Formula & Symmetry & System & Theory & Remark & Result \\
\hline
Ge₁₀Si₃C₃ & P3m1, trigonal & V_Si⁰ (next to 4 Ge), cell size N_atoms = 48 & GFN1-xTB (tight binding) & doubtful: a label or description may not fit the structure that was computed & density of states within about 0.4 eV of the Fermi level 0.229 states/eV per atom \\
La2PtAl3 & R-3m & - & r²SCAN & - & permittivity at 633 nm (ε1) -6.4; permittivity at 633 nm (ε2) 23 \\
La₂Pd₂Pt₆Sb & Amm2, orthorhombic & - & r²SCAN & - & elastic constant (C11) 241 GPa; elastic constant (C12) 80.7 GPa; elastic constant (C13) 137 GPa; elastic constant (C22) 186 GPa; elastic constant (C23) 118 GPa; elastic constant (C33) 214 GPa \\
P63mc MoN(10-10) on Fm-3m NdS(100) & - & - & r²SCAN+rVV10 & - & work of separation 1.90 J/m²; shortest distance across 2.53 Å \\
oxygen in an interstitial site at the interface of a NiSi₂(111) film on Si(111) with type-A orientation & - & 1.95 x 10^14 cm^-2 & HSE06 & an idealized interface; the same calculation in r2SCAN failed its lab check & segregation energy (from the interior of Si) 0.06 eV; segregation energy (from the interior of NiSi2) -1.44 eV; partition energy (inside NiSi2 less inside Si) 1.50 eV; shift of the electron barrier (doped less clean) 0.06 eV \\
FePt₆Cu & Fm3̄m, cubic & V_Fe⁰, cell size N_atoms = 32 & PBEsol+DMFT & not the ground state & largest lasting moment of a d shell in the paramagnet 2.861 μB; largest instantaneous moment of a d shell 3.010 μB \\
AgPu₂S₄ & Fd3̄m, cubic & - & r²SCAN+rVV10 & - & unscreened plasma energy of free electrons 0.61 eV; lowest plasmon 14.97 eV; sunlight absorbed by an opaque piece 75 %; daylight through a 10 nm film 65 %; mean interband ε2 from 800 to 2500 nm 3.3 \\
Mo₂SbAs₃O₁₂ & Pm, monoclinic & - & derived from AMSET without the carriers' screening of phonons (r²SCAN's bands fitted to HSE06's, with spin-orbit coupling), and from the phonons' Boltzmann equation (r²SCAN) & - & peak figure of merit with electrons at 900 K for the lattice scaled from 300 K 0.136 \\